{"compound": "Mg2Rh4AlSi", "space_group": "P4/mmm", "method": "MACE-MPA-0 (machine-learned potential)", "volume of the unit cell [Å³]": 111.3, "number of atoms in the cell": 8}
{"compound": "TaNbP2", "space_group": "P-6m2", "method": "DFT-PBEsol", "cell volume V [Å³]": 62.14, "number of atoms in the cell": 4}